Task: estimate the r2SCAN+U result for CrO2 (space group Pnma).
Answer: magnetic moment per formula unit 2.00 μB

Q: What does DFT (r2SCAN) give for YHfTaB6 (space group P6mm)?
A: The magnetic moment per formula unit is 0.00 μB.